First-principles data

| crystal | symmetry | theory | result |
|---|---|---|---|
| monoclinic Na2FeOsO6 | C2/m | r2SCAN+U | unit cell volume 219.2 Å³; number of atoms in the cell 20 |
| cubic Cs2SiCl6 | Fm-3m | PBEsol | unit-cell volume 1044 Å³; number of atoms in the cell 36 |
| triclinic MgFeV(P2O7)2 | P1 | r2SCAN+U | cell volume V 257.9 Å³; number of formula units Z 1; volume per atom 12.28 Å³ |
| rhombohedral ordered Hg0.2Cd0.8Te | R3m | r2SCAN+rVV10 | unit cell volume (hexagonal axes, 30 atoms) 1039 Å³ |
| trigonal FeBr2 | P-3m1 | HSEsol | conventional cell volume 79.02 Å³; number of formula units Z 1; volume per atom 26.34 Å³ |
| monoclinic Na2CrUS4 | P2/m | r2SCAN | unit cell volume 169.9 Å³; number of formula units Z 1 |
| smithsonite (ZnCO3) | R-3c | PBE+D3(BJ) | conventional cell volume (hexagonal axes, 30 atoms) 288.9 Å³; volume per atom 9.629 Å³ |
| trigonal Mg3ZnS2Se2 | P3m1 | r2SCAN | conventional cell volume 188.2 Å³; number of formula units Z 1 |
| hexagonal VReSe4 | P-6m2 | PBE+D3(BJ) | volume of the conventional unit cell 114.0 Å³; number of formula units Z 1; volume per atom 19.00 Å³ |
| cubic Nb | Im-3m | PBE | volume of the conventional unit cell (2 atoms) 36.09 Å³; volume per atom 18.05 Å³ |
| CuAu-ordered AlGaN2 | - | PBE | conventional cell volume 44.87 Å³; number of formula units Z 1; volume per atom 11.22 Å³ |
| tetragonal CoNi2Cu2Al5 | P4mm | vdW-DF-cx | volume of the unit cell 122.0 Å³; number of formula units Z 1 |
| cubic Ti | Fm-3m | PBEsol | conventional cell volume (4 atoms) 66.70 Å³; volume per atom 16.67 Å³ |
| Hf2Ti2Ni4SiGe3 | Cm | PBEsol | conventional cell volume 365.7 Å³; number of atoms in the cell 24 |
| cinnabar-phase CdTe | - | PET-MAD-S 1.6+D3(BJ) (machine-learned potential) | cell volume 184.3 Å³; number of atoms in the cell 6; volume per atom 30.71 Å³ |
| TaTi2Se4Te2 | P3m1 | SCAN+rVV10 | unit cell volume 222.2 Å³; number of atoms in the cell 9 |
| monoclinic Li2MnSiO4(O2) | P2_1/m | r2SCAN | unit cell volume (Z = 2) 186.2 Å³ |
| tetragonal CdP2 | - | PET-OMat-S (machine-learned potential) | cell volume 575.4 Å³; number of formula units Z 8 |
| InScAl2S6 | Cm | PBEsol | unit-cell volume (Z = 2) 407.4 Å³; volume per atom 20.37 Å³ |
| FeCo3B2 | Fmm2 | MACE-MPA-0 (machine-learned potential) | volume of the unit cell 209.5 Å³; number of formula units Z 4 |
| CaBe2Ge2-type GdIr2Si2 | - | r2SCAN+rVV10 | conventional cell volume (Z = 2) 166.0 Å³ |
| tetragonal Na2MgSnS4 | I-4 | r2SCAN | cell volume 409.1 Å³; number of atoms in the cell 16 |
| cristobalite-type PNO | I2_12_12_1 | HSE06 | unit cell volume (12 atoms) 152.0 Å³ |
| rhombohedral RuIrSi4 | R-3m | PBE | cell volume (hexagonal axes) 277.9 Å³; number of atoms in the cell 18 |